Calculated properties

GaCN2 [P63/mmc] | PBEsol | cell volume V (Z = 2): 86.10 Å³
IO2F [Cc] | r²SCAN+D3(BJ) (remark: doubtful: it relaxed to a cell whose proportions differ from the given one's by over 8%) | cell volume V (16 atoms): 249.5 Å³